| Compound | Symmetry | Functional | Vibrational Helmholtz free energy at 50 K [meV per atom] | Vibrational Helmholtz free energy at 100 K [meV per atom] | Vibrational Helmholtz free energy at 200 K [meV per atom] | Vibrational Helmholtz free energy at 298 K [meV per atom] | Vibrational Helmholtz free energy at 600 K [meV per atom] | Vibrational Helmholtz free energy at 1000 K [meV per atom] |
|---|---|---|---|---|---|---|---|---|
| Ru2B3 | P63/mmc | r2SCAN meta-GGA | 85 | 84 | 79 | 68 | 3 | -136 |